DFT results

With PBE, we obtain for trigonal Pt2Si3 in #164 an E_form of -0.3 eV/atom.
With PBE, we obtain for orthorhombic Th2Ni3 in #63 an E_form of -0.5 eV/atom.
With r2SCAN, we obtain for rhombohedral TlZrS2 in #166 an E_form of -1.4 eV/atom.
With r²SCAN+rVV10, we obtain for LiGeClF2 in P21/m an E_form of -2.2 eV/atom.
With PBEsol, we obtain for SbSeS in R3m an E_form of -0.2 eV/atom.
With r2SCAN, we obtain for Ca2AlTaO6 in R-3 an E_form of -3.4 eV/atom.
In the lab, MoB2 (P6/mmm) shows a formation enthalpy of -96.2 kJ/mol, or -0.332 eV/atom (hexagonal, 298 K). With rSCAN, we obtain for AlB2-type molybdenum diboride (remark: doubtful: it includes the strain energy of another functional's geometry) an E_form of -0.3 eV/atom.
Calculations on TaRh2B2 in P31 with PBE yield an E_form of -0.6 eV/atom.
With r²SCAN+rVV10, we obtain for Sr2ZnP2 in Pmmn an E_form of -1.1 eV/atom.
Experimentally, LaNi2Cu3 (P6/mmm) has a formation enthalpy of -107.5 kJ/mol (298 K). With r2SCAN, we obtain for hexagonal LaNi2Cu3 in #191 an E_form of -0.2 eV/atom.
With r²SCAN+rVV10, we obtain for tetragonal LuAgTe2 in #113 an E_form of -1.0 eV/atom.
With r2SCAN, we obtain for orthorhombic HfMnAs2 in #58 an E_form of -0.8 eV/atom.